DFT results

| Compound | Space group | Theory | Remark | Result |
|---|---|---|---|---|
| Be2(BO3)(OH)·H2O | P1 | r2SCAN | signs depend on the cell's orientation | second-harmonic coefficient (d12) -0.68 pm/V; second-harmonic coefficient (d11) 0.64 pm/V; second-harmonic coefficient (d22) -0.63 pm/V; second-harmonic coefficient (d16) -0.36 pm/V; second-harmonic coefficient (d31) -0.32 pm/V; second-harmonic coefficient (d32) 0.08 pm/V |
| ZnBeS$_2$ | Cm | r2SCAN | signs depend on the cell's orientation | second-harmonic coefficient (d11) 5.92 pm/V; second-harmonic coefficient (d32) -4.54 pm/V; second-harmonic coefficient (d13) -3.73 pm/V; second-harmonic coefficient (d33) 3.42 pm/V; second-harmonic coefficient (d31) 2.58 pm/V; second-harmonic coefficient (d12) -2.28 pm/V |